{"compound": "RbLa₂CuW₄O₁₆", "space_group": "P1, #1", "method": "HSEsol", "total magnetic moment [μB per formula unit]": 0.00}
{"compound": "SnNb2O5", "space_group": "P1", "method": "r²SCAN+rVV10", "total magnetic moment [μB per formula unit]": 0.03}
{"compound": "RbK₃PbGe₃", "space_group": "P4̄3n, #218", "method": "r²SCAN", "total magnetic moment [μB per formula unit]": 0.00}
{"compound": "edgarbaileyite (Hg₆Si₂O₇)", "method": "r²SCAN", "total magnetic moment [μB per formula unit]": 0.00}
{"compound": "HfCoSn", "space_group": "F4̄3m, #216", "method": "r²SCAN", "total magnetic moment [μB per formula unit]": 0.00}
{"compound": "Sr2Zr3N5", "space_group": "P21/m", "method": "PBEsol", "total magnetic moment [μB per formula unit]": 0.00}
{"compound": "GdNi₄Ga₂Al", "space_group": "R3̄m, #166", "method": "HISS", "remark": "another spin order may be lower", "total magnetic moment [μB per formula unit]": 7.22}
{"compound": "Eu₃Co₃Ga", "space_group": "Cmcm, #63", "method": "PBE+U", "remark": "another spin order may be lower", "total magnetic moment [μB per formula unit]": 19.19}
{"compound": "LuYHg₂", "space_group": "Fm3̄m, #225", "method": "PBE", "total magnetic moment [μB per formula unit]": 0.00}
{"compound": "VW3S7Te", "space_group": "P3m1", "method": "TASK", "remark": "another spin order may be lower", "total magnetic moment [μB per formula unit]": 1.01}
{"compound": "Zr₂VAl₃", "space_group": "Cmcm, #63", "method": "r²SCAN", "total magnetic moment [μB per formula unit]": 0.00}
{"compound": "Mn₂Pd₅Pb", "space_group": "C2/m, #12", "method": "r²SCAN", "total magnetic moment [μB per formula unit]": 0.01}
{"compound": "Pu₂TeF₃", "space_group": "C2/m, #12", "method": "r²SCAN", "total magnetic moment [μB per formula unit]": 11.00}
{"compound": "Mn₃CoNi₂P₃", "space_group": "Amm2, #38", "method": "PBEsol", "remark": "another spin order may be lower", "total magnetic moment [μB per formula unit]": 7.66}
{"compound": "Fe9Co2Pd", "space_group": "P4/mmm", "method": "HSE06", "remark": "another spin order may be lower", "total magnetic moment [μB per formula unit]": 29.77}
{"compound": "K₂MgCrF₆", "space_group": "I4/mmm, #139", "method": "r²SCAN", "total magnetic moment [μB per formula unit]": 4.0}